Computed values

With r²SCAN shifted to the HSE06 gap, we obtain for Cs2YF5 (P4/mmm) an index of refraction at 589 nm for light polarized perpendicular to the c-axis of 1.44 and a real part of the refractive index for E ∥ c at 589 nm of 1.43.
Calculations on AgCdFeF6 (P42nm) with r²SCAN+U shifted to the HSE06 gap yield an index of refraction at 589 nm for light polarized perpendicular to the c-axis of 1.64 and a real part of the refractive index for E ∥ c at 589 nm of 1.65.
With r²SCAN shifted to the HSE06 gap, we obtain for Cs2CuAsO4 (P21/m) a RI at 589 nm (along a) of 1.73, a refractive index at 589 nm normal to the ab plane of 1.74 and a refractive index for 589 nm light polarised parallel to the b-axis of 1.79.
Calculations on TcHBrCl6 (P1) with r²SCAN+rVV10 shifted to the HSE06 gap yield an index of refraction at 589 nm along a principal axis tilted 51° from b of 1.96, a refractive index for 589 nm light polarised at an angle of 21° to the a-axis of 2.01 and a n(589 nm) nearly ⊥ ab of 2.52.
With r²SCAN shifted to the HSE06 gap, we obtain for CeAcTaN4 (Cmcm) a RI at 589 nm (along a) of 3.53, a refractive index for 589 nm light polarised parallel to the b-axis of 4.09 and a real part of the refractive index for E ∥ c at 589 nm of 3.41.
With r²SCAN+rVV10 shifted to the HSE06 gap, we obtain for C12H32Au2Cl8N2O6 (P-1) a refractive index for 589 nm light polarised at an angle of 19° to the a-axis of 1.61, an index of refraction at 589 nm along a principal axis tilted 4° from b of 1.85 and a refractive index at 589 nm at 31° to the c axis of 1.87.
Calculations on NaCr2CmO8 (I-4m2) with r²SCAN shifted to the HSE06 gap yield an index of refraction at 589 nm for light polarized perpendicular to the c-axis of 2.15 and a real part of the refractive index for E ∥ c at 589 nm of 2.27.
Calculations on KTcBr5 (P-1) with r²SCAN+rVV10 shifted to the HSE06 gap yield an index of refraction at 589 nm along a principal axis tilted 44° from b of 2.66, a refractive index for 589 nm light polarised at an angle of 39° to the a-axis of 2.71 and a refractive index at 589 nm at 51° to the c axis of 2.93.